Computed values

According to HSE06, In4Se3S in R3m (carriers: electrons) has a me* (HSE06 w/o SOC, lightest direction) of 0.13 m_e, a maximum eigenvalue of the non-SOC HSE06 electron effective mass tensor of 0.16 m_e, an assured DOS mass md* for electrons from non-SOC HSE06 of 0.15 m_e, a Nv*K* (electrons, HSE06 w/o SOC) of 0.90, an assured electron complexity factor (HSE06, no SOC) of 0.90 and a smallest direct gap from the lowest conduction band to the next higher band near the conduction band minimum (HSE06, no spin-orbit coupling) of 1.03 eV.